{"formula": "CdHf2", "sg": "I4/mmm", "case": "(1 0 3)-oriented surface", "xc": "r²SCAN+rVV10", "WF [eV]": 4.4}
{"formula": "c-BN", "case": "biaxial ε_∥ = -1.5%, (001) plane", "xc": "PBE", "minimum optical phonon frequency ω_min at the Γ point (imaginary modes negative) [cm-1]": 1079}
{"formula": "MgLi2", "sg": "Cmcm", "case": "(1 0 0)-oriented surface, 12.2 Å thick", "xc": "PBE", "WF [eV]": 3.4}
{"formula": "TlRuO3", "sg": "R-3", "xc": "r2SCAN", "average volume per atom [Å³ per atom]": 17}
{"formula": "TiNiSiO5", "sg": "Cc", "xc": "r²SCAN+U", "E_form [eV atom⁻¹]": -2.7}
{"formula": "LiK3Br4", "sg": "Pm-3m", "xc": "PBEsol", "K_0 [GPa]": 18}
{"formula": "Mn2Ge", "sg": "P63/mmc", "xc": "r2SCAN", "maximum magnetic moment on an individual atom [Bohr magnetons]": 3.69, "saturation magnetization [T]": 0.00, "absolute value of the spin polarization at E_F [%]": 0.0, "magnetic energy difference ΔE = E_other − E_FM (lowest-energy other order) [meV per magnetic atom]": -58}
{"formula": "Pr2CoGaO6", "sg": "R-3", "xc": "r²SCAN+U", "ρ [g/cm³]": 7.51, "ΔE vs. competing phases [meV per atom]": -2}
{"formula": "ZnTe grown at 500 °C (anion share 0) with As at a doping level of 10^17.5 cm⁻³", "xc": "r²SCAN", "log₁₀(p/cm⁻³)": 17.42, "supersaturation expressed as a chemical potential difference [eV]": -0.666}
{"formula": "AuV3C", "sg": "Pm-3m", "xc": "r2SCAN", "ρ [g/cm³]": 9.30, "cohesive energy [eV atom⁻¹]": 5.39, "DOS at E_F [per eV per atom]": 0.31}
{"formula": "TlSe-type InKS2", "xc": "r²SCAN+rVV10", "ρ [g/cm³]": 3.64, "ΔE vs. competing phases [meV per atom]": 9, "cohesive energy [eV atom⁻¹]": 3.58}
{"formula": "RuTeS", "sg": "P2_13", "xc": "r²SCAN+rVV10", "ρ [g/cm³]": 7.88, "ΔE vs. competing phases [meV per atom]": 64, "cohesive energy [eV atom⁻¹]": 4.60}